Task: estimate the PET-MAD-S 1.6 (machine-learned potential) result for Mo₃Nb₂ (C2/m, monoclinic).
Answer: conventional cell volume 166.1 Å³, number of atoms in the cell 10 and volume per atom 16.61 Å³

Task: estimate the r2SCAN result for Lu2(O2)3 (P63/mmc).
Answer: conventional cell volume (Z = 2) 366.4 Å³

Q: What does PET-MAD-S 1.6 (machine-learned potential) give for SiGa (I-4m2)?
A: The conventional cell volume (Z = 2) is 67.02 Å³.

Q: What does PET-OMAD-S+D3(BJ) (machine-learned potential) give for Mg₃Sb₂O₈ (R3̄m, rhombohedral)?
A: The unit cell volume (hexagonal axes) is 455.8 Å³, the number of formula units Z is 3 and the volume per atom is 11.69 Å³.

Q: What does PBEsol give for Pt₃Mo (Pmmn, orthorhombic)?
A: The unit cell volume is 119.6 Å³ and the number of formula units Z is 2.

Task: estimate the CHGNet 0.3.0 (machine-learned potential) result for Sc2O3 (P-3m1).
Answer: volume of the conventional unit cell (Z = 1) 56.35 Å³ and volume per atom 11.27 Å³

Q: What does rVV10 give for NiLu (Pnma, orthorhombic)?
A: The volume of the conventional unit cell (Z = 4) is 151.6 Å³ and the volume per atom is 18.95 Å³.

Task: estimate the r2SCAN+U result for Ni₁₃Zn₃O₁₆ (P4/mmm, tetragonal).
Answer: cell volume V 296.0 Å³ and number of atoms in the cell 32

Task: estimate the r2SCAN+rVV10 result for AgTlSe (P4/nmm, tetragonal).
Answer: unit cell volume 150.6 Å³, number of formula units Z 2 and volume per atom 25.09 Å³

Task: estimate the r2SCAN+U result for ZrScCoO₅ (Pbam, orthorhombic).
Answer: volume of the conventional unit cell 334.7 Å³ and number of formula units Z 4

Q: What does r2SCAN give for IrNiCoFe (Pmmm, orthorhombic)?
A: The unit-cell volume (4 atoms) is 48.32 Å³.

Q: What does SevenNet-l3i5 (machine-learned potential) give for SnCO₄ (Cc, monoclinic)?
A: The conventional cell volume (Z = 4) is 306.6 Å³.

Q: What does AM05 give for rock-salt ZnTe (Fm-3m)?
A: The unit cell volume (8 atoms) is 181.8 Å³ and the volume per atom is 22.72 Å³.

Q: What does r2SCANh give for scheelite-type LaAsO₄?
A: The unit cell volume (Z = 4) is 317.9 Å³.

Task: estimate the PBEsol result for IrVZr (Imma, orthorhombic).
Answer: unit cell volume (12 atoms) 192.8 Å³ and volume per atom 16.07 Å³

Task: estimate the LDA result for AlV₂C MAX phase (P6₃/mmc, hexagonal).
Answer: unit-cell volume (8 atoms) 91.61 Å³ and volume per atom 11.45 Å³

Task: estimate the SevenNet-l3i5 (machine-learned potential) result for LiPb2ReO6 (Fm-3m).
Answer: volume of the unit cell (40 atoms) 517.6 Å³ and volume per atom 12.94 Å³

Task: estimate the PBEsol result for Sn₈EuCa₃ (P3̄m1, trigonal).
Answer: unit-cell volume 353.4 Å³ and number of formula units Z 1

Task: estimate the r2SCAN result for Al₃CuNi₄ (P4/mmm, tetragonal).
Answer: cell volume V (8 atoms) 92.02 Å³

Task: estimate the PBE+U result for farringtonite-type Co₃P₂O₈ (P2₁/c, monoclinic).
Answer: unit cell volume 330.2 Å³ and number of atoms in the cell 26

Q: What does r2SCAN give for PbYb₃O (Pm3̄m, cubic)?
A: The unit cell volume is 109.8 Å³, the number of atoms in the cell is 5 and the volume per atom is 21.97 Å³.

Task: estimate the MS-PBEl result for MgZrAuZn (F-43m).
Answer: unit cell volume 289.2 Å³ and number of atoms in the cell 16

Task: estimate the PBE result for PdPtSi₂ (P2₁/m, monoclinic).
Answer: cell volume V 121.8 Å³ and number of atoms in the cell 8

Task: estimate the r2SCAN result for Ni3Ti-type Pt₃Ti.
Answer: unit-cell volume (16 atoms) 241.2 Å³ and volume per atom 15.07 Å³